Computed values

H4B2O4 (P21/c) / r2SCAN+rVV10 / unit cell volume: 335.2 Å³ / number of atoms in the cell: 40
SnGeO4 (I-4m2) / rigid-ion Morse (force field) / unit cell volume (12 atoms): 140.3 Å³ / volume per atom: 11.69 Å³
Ag1 S1 Se3 Y5 (Cm) / PBEsol / unit cell volume (Z = 2): 456.4 Å³ / volume per atom: 22.82 Å³
Li1 O4 Rh1 Si1 (Pnma) / r2SCAN / unit cell volume (28 atoms): 274.4 Å³
HfSc2MnRu2 (I4/mmm) / MACE-MPA-0 (machine-learned potential) / unit cell volume: 404.8 Å³ / number of atoms in the cell: 24
AlB2-type TiB2 (P6/mmm) / PBEsol / unit cell volume: 25.13 Å³ / number of formula units Z: 1
Zr2BeB3 (R-3) / r2SCAN / unit cell volume (hexagonal axes, Z = 18): 1184 Å³
Be2 Se1 Te1 (Cmmm) / r2SCAN+D3(BJ) / unit cell volume: 326.3 Å³ / number of formula units Z: 4
Sc5Zn4Al (P4/mmm) / r2SCAN / unit cell volume: 186.3 Å³ / number of formula units Z: 1
Br1 N1 O3 (P212121) / r2SCAN+rVV10 / unit cell volume (Z = 4): 305.2 Å³
MgScCuZn (P-43m) / r2SCAN / unit cell volume: 272.3 Å³ / number of formula units Z: 4
OsB (I41md) / LDA / unit cell volume: 81.83 Å³ / number of atoms in the cell: 8 / volume per atom: 10.23 Å³
Pb1 S4 (P41212) / r2SCAN+rVV10 / unit cell volume (20 atoms): 512.8 Å³
F6 Mn1 Ti1 (Fm-3m) / MS-B86bl / unit cell volume: 520.0 Å³ / number of formula units Z: 4 / volume per atom: 16.25 Å³
Cl3 Np1 (P63/m) / HSE06 / unit cell volume: 207.1 Å³ / number of formula units Z: 2
C2 Cr1 Mo1 Ta1 V1 (P4mm) / HSE06 / unit cell volume: 67.57 Å³ / number of formula units Z: 1 / volume per atom: 11.26 Å³
RbSnIO6 (P6322) / r2SCAN / unit cell volume: 308.5 Å³ / number of formula units Z: 2
Li1 O4 Tc1 (Cmcm) / PBEsol / unit cell volume (Z = 4): 313.3 Å³
Ga2 La1 Mg3 (Cmmm) / r2SCAN / unit cell volume (Z = 4): 553.9 Å³
Ba2 O8 Si2 Zr1 (P4bm) / PBE / unit cell volume (26 atoms): 411.7 Å³
N1 Na1 O2 (Amm2) / MACE-MPA-0 (machine-learned potential) (remark: doubtful: it relaxed to a cell whose proportions differ from the given one's by over 8%) / unit cell volume (8 atoms): 125.1 Å³
Ge1 Li2 Se3 (Cmc21) / r2SCAN+rVV10 / unit cell volume (24 atoms): 563.5 Å³ / volume per atom: 23.48 Å³
PbSn5S6 (C2/m) / TM / unit cell volume: 581.7 Å³ / number of formula units Z: 2
Fe1 Sb3 Sc5 (P63/mcm) / PBE / unit cell volume: 381.7 Å³ / number of formula units Z: 2 / volume per atom: 21.20 Å³
Ta3Ir5 (Pbam) / r2SCAN / unit cell volume (Z = 2): 247.2 Å³
fcc Cu / r2SCAN / unit cell volume: 46.29 Å³ / number of atoms in the cell: 4 / volume per atom: 11.57 Å³
CuZnHgBO4 (I-4) / PBEsol / unit cell volume (Z = 2): 170.9 Å³
rutile-type IrO2 / PBEsol / unit cell volume: 63.32 Å³ / number of formula units Z: 2
Al1 As1 In1 Sb1 (P3m1) / PBE / unit cell volume: 119.2 Å³ / number of formula units Z: 1
Zr5Pt3 (P-4m2) / r2SCAN-L / unit cell volume (8 atoms): 154.5 Å³
In2 Se1 (R-3m) / r2SCAN+rVV10 / unit cell volume (hexagonal axes): 239.0 Å³ / number of atoms in the cell: 9
InAlPSb (P3m1) / PBE+D3(BJ) / unit cell volume (4 atoms): 108.5 Å³